Computed values

Within r²SCAN, Na3P3O6N3H3·H2O [C2] is found to have a spontaneous electric polarisation (P$_s$) of 5.6 μC cm⁻², an upper bound on the polarization switching barrier of 5.6 meV per atom, an upper bound on the polar well depth of 5.6 meV per atom, an upper bound on the ideal switching field of 23.4 MV/cm and an excess energy of the non-polar reference phase over the polar crystal of 5.6 meV per atom.